MgAl2Ti5N9H2 in R3m by r²SCAN → unit cell volume (hexagonal axes) 553.5 Å³, number of atoms in the cell 57, volume per atom 9.710 Å³
CdZn3SeSTe2 in Cm by PBE+D3 → unit cell volume 413.8 Å³, number of formula units Z 2
BaLaNbO5 in P2_1/c by r²SCAN → unit cell volume 976.0 Å³, number of formula units Z 8
ordered GaSb0.25As0.5P0.25 in P-42m by LAK → unit cell volume (8 atoms) 198.1 Å³
NOY2 in R-3m by PBEsol → unit cell volume (hexagonal axes, 12 atoms) 166.3 Å³, volume per atom 13.86 Å³
PdPtSi in Pm by MACE-MPA-0 (machine-learned potential) → unit cell volume (Z = 3) 131.8 Å³
CuO3Zr in R3 by PBEsol (remark: not the ground state) → unit cell volume (hexagonal axes, Z = 6) 340.3 Å³
Ba8O24PdTe5 in R3m by r²SCAN → unit cell volume (hexagonal axes) 1731 Å³, number of formula units Z 3
Sr2CaPbTe4 in P2/m by HSE06 → unit cell volume 285.2 Å³, number of atoms in the cell 8
CaF6Ti in Fm-3m by LDA → unit cell volume (32 atoms) 533.6 Å³, volume per atom 16.67 Å³
HfPdSi in P-62m by r²SCAN → unit cell volume (9 atoms) 144.9 Å³, volume per atom 16.10 Å³
Z phase (CrNNb) by OFR2 → unit cell volume (Z = 2) 65.75 Å³
Cu3O in P-31m by vdW-DF-C09 → unit cell volume 85.28 Å³, number of formula units Z 2, volume per atom 10.66 Å³
F6GeKRb in P3m1 by PBE → unit cell volume (9 atoms) 146.9 Å³
In3Pu in Pm-3m by HSE06 (remark: not the ground state) → unit cell volume 100.6 Å³, number of formula units Z 1
SrZrF5 in C2/c by r²SCAN → unit cell volume (Z = 4) 508.2 Å³, volume per atom 18.15 Å³
BiScSe3 in R3m by r²SCAN+rVV10 → unit cell volume (hexagonal axes, Z = 3) 396.4 Å³, volume per atom 26.43 Å³
KMg4AsO3 in P-6m2 by SevenNet-0 (machine-learned potential) → unit cell volume 173.6 Å³, number of formula units Z 1
CoNa3O8Sc3 in R-3m by r²SCAN+U → unit cell volume (hexagonal axes, 45 atoms) 533.7 Å³
Be2Co3Zr in P6/mmm by PBE → unit cell volume 68.52 Å³, number of atoms in the cell 6
Au4Co5Sn3 in P3m1 by PBEsol → unit cell volume (12 atoms) 186.1 Å³, volume per atom 15.51 Å³
AsGaInP in P3m1 by PBEsol → unit cell volume 96.06 Å³, number of formula units Z 1
CaSi in Pnma by r²SCAN → unit cell volume 189.5 Å³, number of formula units Z 4
perovskite CrO3Sm by r²SCAN → unit cell volume 225.6 Å³, number of formula units Z 4
pseudobrookite MgO5Ti2 by PBEsol → unit cell volume (32 atoms) 361.9 Å³
SnGe in F-43m by PBEsol → unit cell volume 228.0 Å³, number of formula units Z 4
AgTe3 in Im-3m by r²SCAN+rVV10 → unit cell volume (8 atoms) 225.0 Å³
Au2HfZr in P4mm by HSE06 → unit cell volume 78.45 Å³, number of formula units Z 1
Au5P2Y2 in P4/mmm by PET-OMat-S (machine-learned potential) → unit cell volume 176.4 Å³, number of formula units Z 1
Co6Fe6La2P7 in P-6 by r²SCAN → unit cell volume 266.5 Å³, number of atoms in the cell 21
Sn3Se4Te2 in P3m1 by LDA (remark: doubtful: it relaxed to a cell whose proportions differ from the given one's by over 8%) → unit cell volume (Z = 1) 238.9 Å³
PtInSb in F-43m by r²SCAN → unit cell volume 271.7 Å³, number of formula units Z 4